Calculated properties

formula	space group	case	method	remark	result
monoclinic HfO₂	P2₁/c, #14	Li-Ba pair (Liᵢ–Ba_Hf)	PBE0	the host may rearrange around Ba_Hf–Li_i(+1); the host may rearrange around Ba_Hf(0)	binding energy of the complex (Ba_Hf× + Liᵢ• → (Ba_Hf-Liᵢ)•, energy released on pairing) 0.35 eV
baddeleyite (ZrO₂)	-	F-F pair (Fᵢ–F_O)	r2SCAN meta-GGA	F_O–F_i(+2) can rearrange into a lower defect; F_O–F_i can rearrange into a lower defect; F_i(+1) can rearrange into a lower defect; F_i can rearrange into a lower defect	binding energy of the complex (F_O• + Fᵢ• → (F_O-Fᵢ)••, energy released on pairing) -0.04 eV
Si	-	Sb-Ge pair (Sb_Si–Ge_Si)	HSE06 hybrid DFT	-	binding energy of the complex (Ge_Si× + Sb_Si• → (Ge_Si-Sb_Si)•, energy released on pairing) 0.02 eV
h-BN	P63/mmc	C on N's site next to C on N's site	HSE06 hybrid DFT	-	binding energy of the complex (Fermi level at the valence band maximum, energy released on pairing) 0.04 eV; binding energy of the complex (Fermi level in the middle of the gap, energy released on pairing) -0.19 eV; binding energy of the complex (Fermi level at the conduction band minimum, energy released on pairing) -1.23 eV; binding energy of the complex (neutral pair from neutral constituents, energy released on pairing) -0.15 eV
4H-SiC	P63mc	C on Si's site next to interstitial O	r2SCAN meta-GGA	C_Si–O_i can rearrange into a lower defect	binding energy of the complex (C_Si× + Oᵢ× → (C_Si-Oᵢ)×, energy released on pairing) 1.02 eV